With r2SCAN+rVV10, we obtain for C14H9Cu2N5S2 [P-1] a B/G of 2.62, a longitudinal acoustic velocity of 4.26 km s⁻¹, a speed of sound (transverse waves) of 2.14 km s⁻¹, a mean sound speed of 2.40 km s⁻¹, a Debye temperature θ_D of 325 K and a minimum lattice thermal conductivity of 0.98 W m⁻¹ K⁻¹.
With r²SCAN, we obtain for Co2SnZr2 [Cmmm] (remark: metallic, and in good metals electrons carry most of the heat) a B/G of 2.00, a longitudinal acoustic velocity of 5.08 km s⁻¹, a speed of sound (transverse waves) of 2.78 km s⁻¹, a mean sound speed of 3.10 km s⁻¹, a Debye temperature θ_D of 355 K and a minimum lattice thermal conductivity of 0.87 W m⁻¹ K⁻¹.
With r2SCAN+rVV10, we obtain for C4H8Cl2NpO3 [C2/c] a B/G of 1.97, a longitudinal acoustic velocity of 2.93 km s⁻¹, a speed of sound (transverse waves) of 1.61 km s⁻¹, a mean sound speed of 1.80 km s⁻¹, a Debye temperature θ_D of 235 K and a minimum lattice thermal conductivity of 0.66 W m⁻¹ K⁻¹.
Calculations on Na2Zn(PO4)(OH) [P21/c] with r²SCAN yield a B/G of 2.27, a longitudinal acoustic velocity of 5.33 km s⁻¹, a speed of sound (transverse waves) of 2.81 km s⁻¹, a mean sound speed of 3.14 km s⁻¹, a Debye temperature θ_D of 411 K and a minimum lattice thermal conductivity of 1.2 W m⁻¹ K⁻¹.
With r²SCAN, we obtain for MgRu2W [Fm-3m] (remark: metallic, and in good metals electrons carry most of the heat) a B/G of 1.93, a longitudinal acoustic velocity of 5.95 km s⁻¹, a speed of sound (transverse waves) of 3.29 km s⁻¹, a mean sound speed of 3.67 km s⁻¹, a Debye temperature θ_D of 448 K and a minimum lattice thermal conductivity of 1.2 W m⁻¹ K⁻¹.
Calculations on Ge4La2PtRu3 [P-4m2] with r²SCAN (remark: metallic, and in good metals electrons carry most of the heat) yield a B/G of 1.74, a longitudinal acoustic velocity of 4.87 km s⁻¹, a speed of sound (transverse waves) of 2.78 km s⁻¹, a mean sound speed of 3.09 km s⁻¹, a Debye temperature θ_D of 345 K and a minimum lattice thermal conductivity of 0.82 W m⁻¹ K⁻¹.
With r²SCAN, we obtain for As4MnNi [P2/m] (remark: metallic, and in good metals electrons carry most of the heat) a B/G of 1.53, a longitudinal acoustic velocity of 4.81 km s⁻¹, a speed of sound (transverse waves) of 2.84 km s⁻¹, a mean sound speed of 3.15 km s⁻¹, a Debye temperature θ_D of 363 K and a minimum lattice thermal conductivity of 0.88 W m⁻¹ K⁻¹.
Calculations on InCr2Te4 [Fd-3m] with r2SCAN+rVV10 (remark: metallic, and in good metals electrons carry most of the heat) yield a B/G of 3.18, a longitudinal acoustic velocity of 3.54 km s⁻¹, a speed of sound (transverse waves) of 1.67 km s⁻¹, a mean sound speed of 1.87 km s⁻¹, a Debye temperature θ_D of 182 K and a minimum lattice thermal conductivity of 0.41 W m⁻¹ K⁻¹.
With r²SCAN, we obtain for MgScRhO4 [Imma] a B/G of 2.83, a longitudinal acoustic velocity of 7.08 km s⁻¹, a speed of sound (transverse waves) of 3.47 km s⁻¹, a mean sound speed of 3.90 km s⁻¹, a Debye temperature θ_D of 516 K and a minimum lattice thermal conductivity of 1.5 W m⁻¹ K⁻¹.
Calculations on Al2O6SiZn [C2/c] with r²SCAN yield a B/G of 2.00, a longitudinal acoustic velocity of 5.78 km s⁻¹, a speed of sound (transverse waves) of 3.16 km s⁻¹, a mean sound speed of 3.53 km s⁻¹, a Debye temperature θ_D of 430 K and a minimum lattice thermal conductivity of 1.1 W m⁻¹ K⁻¹.
With r2SCAN+rVV10, we obtain for Sn3Te4 [C2/m] (remark: metallic, and in good metals electrons carry most of the heat) a B/G of 3.37, a longitudinal acoustic velocity of 2.68 km s⁻¹, a speed of sound (transverse waves) of 1.24 km s⁻¹, a mean sound speed of 1.39 km s⁻¹, a Debye temperature θ_D of 131 K and a minimum lattice thermal conductivity of 0.29 W m⁻¹ K⁻¹.
With r²SCAN, we obtain for Sc5SiTe4 [I4/m] (remark: metallic, and in good metals electrons carry most of the heat) a B/G of 1.68, a longitudinal acoustic velocity of 4.73 km s⁻¹, a speed of sound (transverse waves) of 2.73 km s⁻¹, a mean sound speed of 3.03 km s⁻¹, a Debye temperature θ_D of 310 K and a minimum lattice thermal conductivity of 0.67 W m⁻¹ K⁻¹.
With r²SCAN, we obtain for NSc3Zn [Cmmm] (remark: metallic, and in good metals electrons carry most of the heat) a B/G of 1.42, a longitudinal acoustic velocity of 6.83 km s⁻¹, a speed of sound (transverse waves) of 4.11 km s⁻¹, a mean sound speed of 4.55 km s⁻¹, a Debye temperature θ_D of 526 K and a minimum lattice thermal conductivity of 1.3 W m⁻¹ K⁻¹.
Calculations on GeNi4Zn3 [I4/mmm] with r²SCAN (remark: metallic, and in good metals electrons carry most of the heat) yield a B/G of 3.85, a longitudinal acoustic velocity of 5.08 km s⁻¹, a speed of sound (transverse waves) of 2.23 km s⁻¹, a mean sound speed of 2.52 km s⁻¹, a Debye temperature θ_D of 330 K and a minimum lattice thermal conductivity of 1.0 W m⁻¹ K⁻¹.
With r²SCAN, we obtain for HfPo [P6_3/mmc] (remark: metallic, and in good metals electrons carry most of the heat) a B/G of 1.67, a longitudinal acoustic velocity of 3.59 km s⁻¹, a speed of sound (transverse waves) of 2.07 km s⁻¹, a mean sound speed of 2.30 km s⁻¹, a Debye temperature θ_D of 233 K and a minimum lattice thermal conductivity of 0.50 W m⁻¹ K⁻¹.
With r2SCAN+U, we obtain for FeIrO5 [P-1] (remark: metallic, and in good metals electrons carry most of the heat) a B/G of 1.43, a longitudinal acoustic velocity of 5.14 km s⁻¹, a speed of sound (transverse waves) of 3.10 km s⁻¹, a mean sound speed of 3.42 km s⁻¹, a Debye temperature θ_D of 454 K and a minimum lattice thermal conductivity of 1.2 W m⁻¹ K⁻¹.
With r2SCAN+U, we obtain for F6MnZr [R-3] a B/G of 0.47, a longitudinal acoustic velocity of 2.90 km s⁻¹, a speed of sound (transverse waves) of 2.16 km s⁻¹, a mean sound speed of 2.32 km s⁻¹, a Debye temperature θ_D of 272 K and a minimum lattice thermal conductivity of 0.62 W m⁻¹ K⁻¹.
With r2SCAN+U, we obtain for SrMn6O11 [Cmc21] a B/G of 2.47, a longitudinal acoustic velocity of 7.15 km s⁻¹, a speed of sound (transverse waves) of 3.67 km s⁻¹, a mean sound speed of 4.11 km s⁻¹, a Debye temperature θ_D of 557 K and a minimum lattice thermal conductivity of 1.7 W m⁻¹ K⁻¹.
Calculations on PTeY2 [P6_3/mmc] with r2SCAN+rVV10 (remark: metallic, and in good metals electrons carry most of the heat) yield a B/G of 1.51, a longitudinal acoustic velocity of 5.27 km s⁻¹, a speed of sound (transverse waves) of 3.12 km s⁻¹, a mean sound speed of 3.46 km s⁻¹, a Debye temperature θ_D of 349 K and a minimum lattice thermal conductivity of 0.74 W m⁻¹ K⁻¹.
With r²SCAN, we obtain for P3Se2TeY6 [C2/m] (remark: metallic, and in good metals electrons carry most of the heat) a B/G of 1.52, a longitudinal acoustic velocity of 5.44 km s⁻¹, a speed of sound (transverse waves) of 3.22 km s⁻¹, a mean sound speed of 3.57 km s⁻¹, a Debye temperature θ_D of 367 K and a minimum lattice thermal conductivity of 0.79 W m⁻¹ K⁻¹.
With r²SCAN, we obtain for GaGeNSr2 [P2_1/m] a B/G of 1.46, a longitudinal acoustic velocity of 4.65 km s⁻¹, a speed of sound (transverse waves) of 2.78 km s⁻¹, a mean sound speed of 3.08 km s⁻¹, a Debye temperature θ_D of 321 K and a minimum lattice thermal conductivity of 0.70 W m⁻¹ K⁻¹.
With r²SCAN, we obtain for Al10Ge2O19 [Cmc21] a B/G of 2.03, a longitudinal acoustic velocity of 8.70 km s⁻¹, a speed of sound (transverse waves) of 4.75 km s⁻¹, a mean sound speed of 5.29 km s⁻¹, a Debye temperature θ_D of 704 K and a minimum lattice thermal conductivity of 2.0 W m⁻¹ K⁻¹.
Calculations on Ga2PdTb [Cmcm] with r²SCAN (remark: metallic, and in good metals electrons carry most of the heat) yield a B/G of 1.98, a longitudinal acoustic velocity of 4.43 km s⁻¹, a speed of sound (transverse waves) of 2.43 km s⁻¹, a mean sound speed of 2.71 km s⁻¹, a Debye temperature θ_D of 306 K and a minimum lattice thermal conductivity of 0.74 W m⁻¹ K⁻¹.
With r2SCAN+U, we obtain for Mg2Ti4O9 [P-3c1] a B/G of 2.13, a longitudinal acoustic velocity of 8.70 km s⁻¹, a speed of sound (transverse waves) of 4.67 km s⁻¹, a mean sound speed of 5.22 km s⁻¹, a Debye temperature θ_D of 714 K and a minimum lattice thermal conductivity of 2.1 W m⁻¹ K⁻¹.
Calculations on Cu6GaIn [Pmm2] with r²SCAN (remark: metallic, and in good metals electrons carry most of the heat) yield a B/G of 3.56, a longitudinal acoustic velocity of 4.55 km s⁻¹, a speed of sound (transverse waves) of 2.06 km s⁻¹, a mean sound speed of 2.32 km s⁻¹, a Debye temperature θ_D of 294 K and a minimum lattice thermal conductivity of 0.87 W m⁻¹ K⁻¹.
Calculations on Hf3Rh2Pd [P4/mmm] with r²SCAN (remark: metallic, and in good metals electrons carry most of the heat) yield a B/G of 7.23, a longitudinal acoustic velocity of 3.99 km s⁻¹, a speed of sound (transverse waves) of 1.36 km s⁻¹, a mean sound speed of 1.55 km s⁻¹, a Debye temperature θ_D of 177 K and a minimum lattice thermal conductivity of 0.55 W m⁻¹ K⁻¹.
With r²SCAN, we obtain for Ca2InPd4Sn3 [P-4m2] (remark: metallic, and in good metals electrons carry most of the heat) a B/G of 5.30, a longitudinal acoustic velocity of 3.80 km s⁻¹, a speed of sound (transverse waves) of 1.47 km s⁻¹, a mean sound speed of 1.67 km s⁻¹, a Debye temperature θ_D of 177 K and a minimum lattice thermal conductivity of 0.48 W m⁻¹ K⁻¹.
Calculations on V5Zn2C3 [R-3m] with r²SCAN (remark: metallic, and in good metals electrons carry most of the heat) yield a B/G of 1.47, a longitudinal acoustic velocity of 7.56 km s⁻¹, a speed of sound (transverse waves) of 4.51 km s⁻¹, a mean sound speed of 5.00 km s⁻¹, a Debye temperature θ_D of 663 K and a minimum lattice thermal conductivity of 1.8 W m⁻¹ K⁻¹.
Calculations on AuF4Sr [I4/mcm] with r²SCAN yield a B/G of 3.07, a longitudinal acoustic velocity of 3.97 km s⁻¹, a speed of sound (transverse waves) of 1.89 km s⁻¹, a mean sound speed of 2.13 km s⁻¹, a Debye temperature θ_D of 252 K and a minimum lattice thermal conductivity of 0.68 W m⁻¹ K⁻¹.
Calculations on SnTe5 [P2/m] with r2SCAN+rVV10 (remark: metallic, and in good metals electrons carry most of the heat) yield a B/G of 3.19, a longitudinal acoustic velocity of 2.91 km s⁻¹, a speed of sound (transverse waves) of 1.37 km s⁻¹, a mean sound speed of 1.54 km s⁻¹, a Debye temperature θ_D of 144 K and a minimum lattice thermal conductivity of 0.31 W m⁻¹ K⁻¹.
Calculations on Au2S4Sr [I4_1/a] with r²SCAN yield a B/G of 2.83, a longitudinal acoustic velocity of 3.68 km s⁻¹, a speed of sound (transverse waves) of 1.80 km s⁻¹, a mean sound speed of 2.03 km s⁻¹, a Debye temperature θ_D of 213 K and a minimum lattice thermal conductivity of 0.51 W m⁻¹ K⁻¹.
Calculations on Mg4Sn3 [Immm] with r²SCAN (remark: metallic, and in good metals electrons carry most of the heat) yield a B/G of 4.23, a longitudinal acoustic velocity of 3.75 km s⁻¹, a speed of sound (transverse waves) of 1.59 km s⁻¹, a mean sound speed of 1.80 km s⁻¹, a Debye temperature θ_D of 187 K and a minimum lattice thermal conductivity of 0.47 W m⁻¹ K⁻¹.